Computed values

CaAuBi (P6_3mc, #186) | r2SCAN | unit cell volume (Z = 2) 157.6 Å³
Lu3ScSe3O4 (Amm2, #38) | r2SCAN | unit cell volume (22 atoms) 365.5 Å³